DFT results

perovskite YCrO₃(001)/cubic SrTiO₃(110) heterojunction by r²SCAN+rVV10 with HSE06 band edges → valence band discontinuity ΔE_v (positive if higher in the film) 0.96 eV, conduction band discontinuity ΔE_c (positive if higher in the film) 2.05 eV
tetragonal WO₃(001)/spinel MgSc₂S₄(100) heterojunction by r²SCAN+rVV10 with HSE06 band edges → valence band discontinuity ΔE_v (positive if higher in the film) -2.33 eV, conduction band discontinuity ΔE_c (positive if higher in the film) -3.27 eV